Simulation summary

Ce4ZrO10 (space group R-3m) / r²SCAN / unit-cell volume (hexagonal axes) 581.0 Å³ / number of atoms in the cell 45
orthorhombic Ba2MgTeS2 (space group No. 62) / r²SCAN / volume of the unit cell (24 atoms) 745.4 Å³